Calculated properties

With r2SCAN, we obtain for trigonal ordered Ba1.5Ca0.5PN3 (P-3m1) a CBM effective mass of 0.46 m_0.
With HSE06 with spin-orbit coupling where it matters, over all directions, we obtain for rhombohedral InMg2BiO6 (R3) a CBM effective mass of 0.36 m_0.
With r2SCAN+U, we obtain for tetrahedral FeLiO2 a CBM effective mass of 22.00 m_0.
With r2SCAN+rVV10, we obtain for rhombohedral Pu3NpCs4Se8 (R-3m) a CBM effective mass of 13.00 m_0.